Calculated properties

Within r2SCAN+rVV10, silver(001) on rock salt-type tantalum nitride (001) is found to have an interfacial separation of 2.44 Å.
Cs2CaS2 in Ibam, no. 72 was studied in HSE06, where its average volume per atom equals 38 Å^3/atom.
W5RhIr4 in P4/mmm was studied in r2SCAN, where its volume-normalised absorption cross-section of a small spherical particle in water over 400–700 nm equals 8.6 μm²/μm³ and its volume-normalised absorption cross-section of a small spherical particle in water over 700–1350 nm equals 4.4 μm²/μm³.
TiFe3 in Cmcm, no. 63 was studied in r2SCAN, where its enthalpy of formation equals -0.1 eV per atom.
SrPbF6 in R-3 (on the lattice of SrSnF6) was studied in SevenNet-l3i5 (machine-learned potential), where its lowest zone-center optical phonon frequency (negative if imaginary) equals 75.14 cm-1.
ordered MgIn2Se1.5S2.5 in Cm, no. 8 was studied in HSE06, where its calculated smallest valence-to-conduction band separation at the same k-point equals 1.45 eV.
Within r2SCAN+U, PaRuV2O8 in Cmmm, no. 65 is found to have an E_hull of 59 meV/atom, a mass per unit volume of 6.86 g/cc and a heat of formation with spin-orbit effects included of -2.583 eV per atom.
Within PET-MAD-S 1.6 (machine-learned potential), ordered AuAl0.5Ga0.5S0.5Se1.5 in P1, no. 1 is found to have an average volume per atom of 24 Å^3/atom.
LaRhSn2 in Cmcm, no. 63 was studied in r2SCAN, where its average Bader volume per La atom equals 23.2 Å^3, its average Bader volume per Rh atom equals 23.0 Å^3 and its average Bader volume per Sn atom equals 25.6 Å^3.
KGa(SO4)2 in C2/m, no. 12 was studied in r2SCAN (remark: without LO-TO splitting), where its top zone-centre optical mode equals 1294 cm-1.
Ce5Fe2B6 in R-3m, no. 166 was studied in r2SCAN, where its d ln M/d ln V equals 3.31 and its incompressibility K equals 51.0 GPa.
LuNi2Cu2Al in Cmmm was studied in r2SCAN, where its line resistivity at 8 nm linewidth and 300 K (square cross-section, r2SCAN) equals 15.5 micro-ohm cm.